DFT results

With MS2, we obtain for MnAl2O4 spinel [Fd-3m] (remark: in its own antiferromagnetic order) a total spin moment of 0.00 μB/formula unit. Calculations on TlZr2AsSe2 [P-3m1, #164] with r²SCAN+rVV10 yield a total spin moment of 0.00 μB/formula unit. With r2SCAN, we obtain for Ba4Zr3TiO12 [P4/mmm] a total spin moment of 0.00 μB/formula unit. Calculations on Rh2Cu3 [R-3m, #166] with LDA yield a total spin moment of 0.00 μB/formula unit. With r²SCAN+rVV10, we obtain for Ge5Te2I2 [P-3m1, #164] a total spin moment of 0.00 μB/formula unit. Calculations on KRaHgAs [F-43m, #216] with r²SCAN+rVV10 yield a total spin moment of 0.00 μB/formula unit. With r²SCAN+rVV10, we obtain for ScGeSe3 [R-3] a total spin moment of 0.00 μB/formula unit. Calculations on Cu16Al15AsSe16S16 [C2, #5] with r²SCANh yield a total spin moment of 0.00 μB/formula unit. Calculations on Co2CrSi Heusler alloy with WC yield a total spin moment of 4.0 μB/formula unit. Calculations on LuCo4B [P6/mmm, #191] with PBE yield a total spin moment of 3.70 μB/formula unit. Calculations on TaSn [Immm] with r2SCAN yield a total spin moment of 0.00 μB/formula unit. Calculations on rock-salt neodymium monosulfide with PBE (remark: other calculations of this phase find no net moment) yield a total spin moment of 3.65 μB/formula unit. Calculations on Na3CrRh2Se6 [C2/m, #12] with r2SCAN yield a total spin moment of 0.00 μB/formula unit. Calculations on CaV2O5 [Pmmn] with B3PW91 yield a total spin moment of 0.00 μB/formula unit. With r²SCAN+rVV10, we obtain for Ta4MoTe2 [I4/mmm, #139] a total spin moment of 0.00 μB/formula unit. With r²SCAN+rVV10, we obtain for Ba2Zr6BCl17 [I4/m, #87] a total spin moment of 0.00 μB/formula unit. With r2SCAN, we obtain for G-phase Ti6Ni16Si7 a total spin moment of 0.00 μB/formula unit. Calculations on TiBrI2 [Ama2, #40] with M06-SX (remark: another spin order may be lower) yield a total spin moment of 1.0 μB/formula unit. Calculations on Cs2TiO3 (cesium metatitanate) [Cmcm, #63] with r2SCAN yield a total spin moment of 0.00 μB/formula unit. With PBEsol, we obtain for gamma′-trinickel aluminide a total spin moment of 0.66 μB/formula unit. With PBEsol, we obtain for NbCoCu [Imma, #74] a total spin moment of 0.26 μB/formula unit. With r²SCAN+rVV10, we obtain for RbF·H2O [Cmce, #64] a total spin moment of 0.00 μB/formula unit. Calculations on HfZrNiCu [Amm2] with r2SCAN yield a total spin moment of 0.45 μB/formula unit. Calculations on Gd2Be2O5 [Cc] with PBE yield a total spin moment of 0.00 μB/formula unit. Calculations on Ge2Se3 [R-3m, #166] with r²SCAN+rVV10 yield a total spin moment of 0.00 μB/formula unit. With HSE06, we obtain for Mn6ZnGe [P-6m2] (remark: another spin order may be lower) a total spin moment of 20.10 μB/formula unit. With MS-B86bl, we obtain for MnC2O6 [R-3, #148] a total spin moment of 3.00 μB/formula unit. Calculations on Sr2ZrTiO6 [P21/c] with r2SCAN yield a total spin moment of 0.00 μB/formula unit. With r2SCAN, we obtain for Th4Ni4Si7 [Cmcm, #63] a total spin moment of 0.47 μB/formula unit. With HSE06+D3, we obtain for BaDy2CuO5 [Pnma] (remark: in its own antiferromagnetic order; 4f moments left out) a total spin moment of 0.00 μB/formula unit. With r2SCAN, we obtain for NbTaTi2O8 [C222, #21] (remark: another spin order may be lower) a total spin moment of 1.57 μB/formula unit. Calculations on YFe4Ni8 [I4/mmm, #139] with r2SCAN yield a total spin moment of 15.87 μB/formula unit.